{"compound": "GaIn2AlAs4", "space_group": "#111", "method": "SevenNet-l3i5 (machine-learned potential)", "unit cell volume (8 atoms) [Å³]": 213.0}